DFT results

Task: estimate the MS-B86bl result for orthorhombic ZrHfNiSi₃ (Amm2).
Answer: unit-cell volume (12 atoms) 193.5 Å³

Q: What does DFT (r2SCAN) give for orthorhombic Hf₃Co₈Cu (Cmcm)?
A: The volume of the conventional unit cell (Z = 4) is 631.2 Å³.

Task: estimate the DFT (LDA) result for tetragonal Cd₄SeTe₃ (P4/mmm).
Answer: cell volume 198.6 Å³, number of formula units Z 1 and volume per atom 24.83 Å³

Q: What does DFT-PBE give for rhombohedral PbAl₂ZrO₆ (R32)?
A: The cell volume (hexagonal axes, Z = 3) is 324.1 Å³.

Q: What does DFT (r2SCAN) give for LaNi3Si2 (P63/mmc)?
A: The volume of the unit cell is 184.6 Å³, the number of formula units Z is 2 and the volume per atom is 15.39 Å³.

Task: estimate the r2SCAN+U+rVV10 result for monoclinic Cs₆Fe₂O₅ (C2/m).
Answer: unit cell volume (Z = 2) 651.3 Å³

Task: estimate the DFT-PBE result for tetragonal Ta₂S₅ (I4/mmm).
Answer: volume of the conventional unit cell 481.9 Å³, number of atoms in the cell 14 and volume per atom 34.42 Å³

Q: What does WC give for L12 Au₃Cu?
A: The unit cell volume (Z = 1) is 64.13 Å³.

Task: estimate the DFT (r2SCAN) result for tetragonal TaIr₇ (P4/mmm).
Answer: cell volume V (Z = 1) 116.3 Å³

Q: What does rev-vdW-DF2 give for trigonal W₄Se₅Te₃ (P3m1)?
A: The volume of the unit cell is 269.0 Å³ and the number of atoms in the cell is 12.

Task: estimate the MACE-MPA-0 (machine-learned potential) result for K2NiF4-type Ca₂SiO₄.
Answer: conventional cell volume (14 atoms) 152.9 Å³

Task: estimate the DFT-PBEsol result for Zn6SSe5 (P3m1).
Answer: volume of the conventional unit cell 262.6 Å³, number of formula units Z 1 and volume per atom 21.88 Å³